At the PET-OMat-S (machine-learned potential) level, SrHfO3 (space group Pnma) shows a conventional cell volume (Z = 4) of 277.2 Å³.
According to GGA-PBEsol, SeSn$_3$Te$_2$ (space group P$\bar{3}$m1) has a unit cell volume of 175.4 Å³ and a number of formula units Z of 1.
According to GGA-PBE, Ag$_2$O$_2$Pb (space group C2/c) has a conventional cell volume (Z = 4) of 374.2 Å³.
According to GGA-PBEsol, C$_2$N$_2$TaZr$_3$ (space group P$\bar{6}$m2) has a conventional cell volume of 94.11 Å³ and a number of formula units Z of 1.